According to DFT-r2SCAN, BaTm2ZnO5 [Pnma] (at 300 K) has a κ<sub>lat</sub> (a axis) of 4.2 W m⁻¹ K⁻¹, a lattice thermal conductivity along the b axis of 5.2 W m⁻¹ K⁻¹ and a lattice thermal conductivity along [001] of 4.3 W m⁻¹ K⁻¹.
At the DFT-r2SCAN level, Sr<sub>3</sub>TiGe<sub>2</sub>O<sub>9</sub> [P-3m1] (calculated at 300 K) shows a κ<sub>lat</sub> (a axis) of 8.5 W m⁻¹ K⁻¹, a lattice thermal conductivity along the b axis of 8.5 W m⁻¹ K⁻¹ and a lattice thermal conductivity along [001] of 8.0 W m⁻¹ K⁻¹.
According to DFT-r2SCAN, 4H-Ge [P6<sub>3</sub>/mmc] (calculated at 600 K) has a κ<sub>lat</sub> (a axis) of 22 W m⁻¹ K⁻¹, a lattice thermal conductivity along the b axis of 22 W m⁻¹ K⁻¹ and a lattice thermal conductivity along [001] of 18 W m⁻¹ K⁻¹.
At the r2SCAN+U level, CrSbO4 [Cmmm] (at 300 K) shows a κ<sub>ph</sub> of 52 W m⁻¹ K⁻¹, a lattice thermal conductivity κ<sub>pure</sub> of isotopically pure material of 53 W m⁻¹ K⁻¹, a lattice contribution to the thermal conductivity with 100 nm grains of 25 W m⁻¹ K⁻¹, a lattice thermal diffusivity of 19 mm²/s, an isochoric heat capacity Cv of 2.71 MJ/(m³ K) and an anharmonic linewidth/frequency (heat-capacity-weighted, %) of 0.59.
At the r2SCAN+rVV10 level, BaY<sub>2</sub>Se<sub>4</sub> [Pnma] (calculated at 600 K) shows a κ<sub>ph</sub> of 1.4 W m⁻¹ K⁻¹, a lattice thermal conductivity κ<sub>pure</sub> of isotopically pure material of 1.4 W m⁻¹ K⁻¹, a lattice contribution to the thermal conductivity with 100 nm grains of 1.2 W m⁻¹ K⁻¹, a lattice thermal diffusivity of 0.96 mm²/s, an isochoric heat capacity Cv of 1.43 MJ/(m³ K) and an anharmonic linewidth/frequency (heat-capacity-weighted, %) of 2.7.
According to DFT-r2SCAN, Lu2CdS4 [Fd-3m] (at 600 K) has a κ<sub>ph</sub> of 3.3 W m⁻¹ K⁻¹, a lattice thermal conductivity κ<sub>pure</sub> of isotopically pure material of 3.4 W m⁻¹ K⁻¹, a lattice contribution to the thermal conductivity with 100 nm grains of 1.8 W m⁻¹ K⁻¹, a lattice thermal diffusivity of 2.0 mm²/s, an isochoric heat capacity Cv of 1.68 MJ/(m³ K) and an anharmonic linewidth/frequency (heat-capacity-weighted, %) of 3.5.
According to r2SCAN+U, La<sub>2</sub>MgNiO<sub>6</sub> [R-3] (calculated at 600 K) has a κ<sub>lat</sub> (a axis) of 1.7 W m⁻¹ K⁻¹, a lattice thermal conductivity along the b axis of 1.7 W m⁻¹ K⁻¹ and a lattice thermal conductivity along [001] of 1.9 W m⁻¹ K⁻¹.
At the DFT-r2SCAN level, Hf<sub>3</sub>GeO<sub>8</sub> [P-43m] (calculated at 300 K) shows a κ<sub>ph</sub> of 6.8 W m⁻¹ K⁻¹, a lattice thermal conductivity κ<sub>pure</sub> of isotopically pure material of 6.8 W m⁻¹ K⁻¹, a lattice contribution to the thermal conductivity with 100 nm grains of 4.5 W m⁻¹ K⁻¹, a lattice thermal diffusivity of 2.4 mm²/s, an isochoric heat capacity Cv of 2.86 MJ/(m³ K) and an anharmonic linewidth/frequency (heat-capacity-weighted, %) of 2.2.
At the DFT-r2SCAN level, Cu<sub>2</sub>RhF<sub>6</sub> [Pnnm] (calculated at 300 K) shows a κ<sub>ph</sub> of 2.3 W m⁻¹ K⁻¹, a lattice thermal conductivity κ<sub>pure</sub> of isotopically pure material of 2.3 W m⁻¹ K⁻¹, a lattice contribution to the thermal conductivity with 100 nm grains of 1.9 W m⁻¹ K⁻¹, a lattice thermal diffusivity of 0.83 mm²/s, an isochoric heat capacity Cv of 2.79 MJ/(m³ K) and an anharmonic linewidth/frequency (heat-capacity-weighted, %) of 5.6.
At the r2SCAN+rVV10 level, Ba2MgP2 [Cmc21] (at 600 K) shows a κ<sub>lat</sub> (a axis) of 2.0 W m⁻¹ K⁻¹, a lattice thermal conductivity along the b axis of 0.90 W m⁻¹ K⁻¹ and a lattice thermal conductivity along [001] of 1.2 W m⁻¹ K⁻¹.
At the DFT-r2SCAN level, CuCrZrS<sub>4</sub> [Cm] (calculated at 300 K) shows a κ<sub>ph</sub> of 3.4 W m⁻¹ K⁻¹, a lattice thermal conductivity κ<sub>pure</sub> of isotopically pure material of 3.4 W m⁻¹ K⁻¹, a lattice contribution to the thermal conductivity with 100 nm grains of 2.1 W m⁻¹ K⁻¹, a lattice thermal diffusivity of 1.8 mm²/s, an isochoric heat capacity Cv of 1.89 MJ/(m³ K) and an anharmonic linewidth/frequency (heat-capacity-weighted, %) of 3.7.
According to r2SCAN+rVV10, LaAlTe<sub>3</sub> [C2/m] (calculated at 600 K) has a κ<sub>ph</sub> of 0.84 W m⁻¹ K⁻¹, a lattice thermal conductivity κ<sub>pure</sub> of isotopically pure material of 0.84 W m⁻¹ K⁻¹, a lattice contribution to the thermal conductivity with 100 nm grains of 0.69 W m⁻¹ K⁻¹, a lattice thermal diffusivity of 0.67 mm²/s, an isochoric heat capacity Cv of 1.25 MJ/(m³ K) and an anharmonic linewidth/frequency (heat-capacity-weighted, %) of 4.6.
At the r2SCAN+U level, ZnGaCrO<sub>4</sub> [Imma] (calculated at 600 K) shows a κ<sub>lat</sub> (a axis) of 12 W m⁻¹ K⁻¹, a lattice thermal conductivity along the b axis of 13 W m⁻¹ K⁻¹ and a lattice thermal conductivity along [001] of 12 W m⁻¹ K⁻¹.
At the r2SCAN+rVV10 level, Sr<sub>5</sub>Bi<sub>2</sub>Te<sub>2</sub>S<sub>6</sub> [P-3m1] (calculated at 300 K) shows a κ<sub>lat</sub> (a axis) of 3.4 W m⁻¹ K⁻¹, a lattice thermal conductivity along the b axis of 3.4 W m⁻¹ K⁻¹ and a lattice thermal conductivity along [001] of 0.81 W m⁻¹ K⁻¹.
According to r2SCAN+rVV10, Sr<sub>3</sub>TeSe<sub>2</sub> [P-3m1] (calculated at 300 K) has a κ<sub>lat</sub> (a axis) of 8.0 W m⁻¹ K⁻¹, a lattice thermal conductivity along the b axis of 8.0 W m⁻¹ K⁻¹ and a lattice thermal conductivity along [001] of 8.3 W m⁻¹ K⁻¹.
At the r2SCAN+U level, BaSrNiWO<sub>6</sub> [F-43m] (calculated at 300 K) shows a κ<sub>ph</sub> of 2.2 W m⁻¹ K⁻¹, a lattice thermal conductivity κ<sub>pure</sub> of isotopically pure material of 2.3 W m⁻¹ K⁻¹, a lattice contribution to the thermal conductivity with 100 nm grains of 2.1 W m⁻¹ K⁻¹, a lattice thermal diffusivity of 0.86 mm²/s, an isochoric heat capacity Cv of 2.60 MJ/(m³ K) and an anharmonic linewidth/frequency (heat-capacity-weighted, %) of 3.8.
At the DFT-r2SCAN level, Ce<sub>3</sub>CuSiS<sub>7</sub> [P6<sub>3</sub>] (calculated at 300 K) shows a κ<sub>lat</sub> (a axis) of 2.1 W m⁻¹ K⁻¹, a lattice thermal conductivity along the b axis of 2.1 W m⁻¹ K⁻¹ and a lattice thermal conductivity along [001] of 2.9 W m⁻¹ K⁻¹.
According to r2SCAN+rVV10, GePS [Pnna] (calculated at 300 K) has a κ<sub>lat</sub> (a axis) of 10 W m⁻¹ K⁻¹, a lattice thermal conductivity along the b axis of 12 W m⁻¹ K⁻¹ and a lattice thermal conductivity along [001] of 1.3 W m⁻¹ K⁻¹.
At the DFT-r2SCAN level, C15 NbCo2 [Fd-3m] (at 300 K) (remark: metallic, and in good metals electrons carry most of the heat; the lattice part leaves out scattering by electrons, so may be too high) shows a κ<sub>ph</sub> of 18 W m⁻¹ K⁻¹, a lattice thermal conductivity κ<sub>pure</sub> of isotopically pure material of 18 W m⁻¹ K⁻¹, a lattice contribution to the thermal conductivity with 100 nm grains of 13 W m⁻¹ K⁻¹, a lattice thermal diffusivity of 6.0 mm²/s, an isochoric heat capacity Cv of 2.96 MJ/(m³ K) and an anharmonic linewidth/frequency (heat-capacity-weighted, %) of 0.46.
According to DFT-r2SCAN, RbScS<sub>2</sub> [R-3m] (calculated at 600 K) has a κ<sub>ph</sub> of 2.2 W m⁻¹ K⁻¹, a lattice thermal conductivity κ<sub>pure</sub> of isotopically pure material of 2.2 W m⁻¹ K⁻¹, a lattice contribution to the thermal conductivity with 100 nm grains of 1.8 W m⁻¹ K⁻¹, a lattice thermal diffusivity of 1.3 mm²/s, an isochoric heat capacity Cv of 1.67 MJ/(m³ K) and an anharmonic linewidth/frequency (heat-capacity-weighted, %) of 4.5.
According to DFT-r2SCAN, Ag<sub>2</sub>BeSiSe<sub>4</sub> [I-4] (calculated at 300 K) has a κ<sub>ph</sub> of 0.81 W m⁻¹ K⁻¹, a lattice thermal conductivity κ<sub>pure</sub> of isotopically pure material of 0.82 W m⁻¹ K⁻¹, a lattice contribution to the thermal conductivity with 100 nm grains of 0.70 W m⁻¹ K⁻¹, a lattice thermal diffusivity of 0.48 mm²/s, an isochoric heat capacity Cv of 1.68 MJ/(m³ K) and an anharmonic linewidth/frequency (heat-capacity-weighted, %) of 4.7.
At the DFT-r2SCAN level, α-Na2PtO3 [C2/c] (at 600 K) shows a κ<sub>lat</sub> (a axis) of 5.8 W m⁻¹ K⁻¹, a lattice thermal conductivity along the b axis of 5.9 W m⁻¹ K⁻¹ and a lattice thermal conductivity along [001] of 2.2 W m⁻¹ K⁻¹.
At the DFT-r2SCAN level, MgGeN<sub>2</sub> [Cm] (calculated at 300 K) shows a κ<sub>ph</sub> of 62 W m⁻¹ K⁻¹, a lattice thermal conductivity κ<sub>pure</sub> of isotopically pure material of 70 W m⁻¹ K⁻¹, a lattice contribution to the thermal conductivity with 100 nm grains of 26 W m⁻¹ K⁻¹, a lattice thermal diffusivity of 26 mm²/s, an isochoric heat capacity Cv of 2.41 MJ/(m³ K) and an anharmonic linewidth/frequency (heat-capacity-weighted, %) of 0.41.
According to r2SCAN+U, NiTeO<sub>4</sub> [P2<sub>1</sub>/c] (calculated at 600 K) has a κ<sub>ph</sub> of 8.9 W m⁻¹ K⁻¹, a lattice thermal conductivity κ<sub>pure</sub> of isotopically pure material of 9.0 W m⁻¹ K⁻¹, a lattice contribution to the thermal conductivity with 100 nm grains of 6.6 W m⁻¹ K⁻¹, a lattice thermal diffusivity of 2.6 mm²/s, an isochoric heat capacity Cv of 3.44 MJ/(m³ K) and an anharmonic linewidth/frequency (heat-capacity-weighted, %) of 2.1.